Calculated properties

Sc$_{2}$Ni$_{2}$Pb [Cmmm]
functional: DFT (r2SCAN)
magnetic moment: 0.00 μB per formula unit